DFT results

Mg4GeSe6 (space group Cc)
functional: r2SCAN+rVV10
conduction-band effective mass: 0.28 m0

ZnMgSeTe (space group R3m)
functional: WC
conduction-band effective mass: 0.10 m0